First-principles data

With PBEsol, we obtain for V2Ag3Au5 [Amm2, No. 38] (remark: doubtful) a net magnetic moment of 0.09 μB per formula unit. With HSE06+D3, we obtain for As4Se3 [Pnma, No. 62] a net magnetic moment of 0.00 μB per formula unit. With r2SCAN+rVV10, we obtain for Ba2CaI3Cl3 [P31m] a net magnetic moment of 0.00 μB per formula unit. Calculations on Ti3V2Ge3 [P63/mcm, No. 193] with r2SCAN yield a net magnetic moment of 0.00 μB per formula unit.